Computed values

| Crystal | Space group | System | Method | Bandgap computed using the RPBE functional [eV] |
|---|---|---|---|---|
| Hf₇O₈N₄ | P1, #1 | compare: mixture | RPBE | 3.39 |
| RhIr3S6 | R3 | compare: mixture | RPBE | 0.86 |